DFT results

half-Heusler GdPdBi | r2SCAN | cohesive energy E_coh 4.49 eV per atom
zircon-type LuPO4 (space group I41/amd) | r²SCAN+rVV10 | cohesive energy E_coh 6.57 eV per atom
magnesium metasilicate ilmenite | r2SCAN | cohesive energy E_coh 5.94 eV per atom